Task: estimate the r2SCAN shifted to the HSE06 gap result for tetragonal strontium protactinium niobium oxide SrPaNb2O8 (I-4).
Answer: ordinary refractive index at 589 nm 2.19 and refractive index along the c axis at 589 nm 2.15